DFT results

Crystal; Space group; Functional; Cohesive energy with spin-orbit coupling [eV/atom]
HfTiFe2Co2Al2; P-4m2, No. 115; r²SCAN; 4.95